DFT results

Ta2RhAl3 [P63/mmc]; SevenNet-l3i5 (machine-learned potential); lowest optical phonon at the zone centre (negative if imaginary) 64.31 cm⁻¹
RbAg<sub>3</sub>S<sub>2</sub> [C2/m, monoclinic], CB electrons; r²SCAN + SOC (remark: The undoped crystal's own electrons and holes change the coefficient by 10 μV/K or more up to 10¹⁸ per cm³ at 600 K and up to 10¹⁹ at 900 K, and the second set's often at heavier doping and lower temperature too. Those values hang on the gap, and on giving electrons and holes the same relaxation time. r2SCAN usually makes a gap too narrow. HSE06 gives these bands a gap of 1.15 eV); highest power factor over relaxation time (300 K) 1.9 ×10¹⁰ W/(m K² s); highest power factor over relaxation time (600 K) 5.2 ×10¹⁰ W/(m K² s); highest power factor over relaxation time (900 K) 9.4 ×10¹⁰ W/(m K² s)
BaZnGa<sub>6</sub> [P4/mmm, tetragonal]; r2SCAN; resistivity times mean free path along worst axis 31.6 ×10⁻¹⁶ Ω m²
Rb<sub>4</sub>ThO<sub>4</sub> [C2/m, monoclinic]; r2SCAN; energy of formation -2.17 eV per atom
PbFCl-type NdSF, Zr<sub>Nd</sub> defect; r²SCAN with HSE06 band edges (remark: further charges may be stable); unpaired electrons outside 4f shells (charge +1) 0.00; unpaired electrons outside 4f shells (charge 0) 1
Pb<sub>2</sub>IBrF<sub>2</sub> [P4mm, tetragonal]; r²SCAN + SOC; valence spin splitting 86 meV; valence spin splitting coefficient α 0.48 eV Å; conduction spin splitting 0.00 meV; conduction spin splitting coefficient α 0.13 eV Å
I4<sub>1</sub>/a SrZnF<sub>4</sub>(001) on top of F-43m AlAs(110); r²SCAN+rVV10 with HSE06 band edges; valence offset (film less substrate) -5.30 eV; conduction offset (film less substrate) 0.38 eV
Ba3Hf2O7 [I4/mmm]; HSE06; calculated band gap 5.19 eV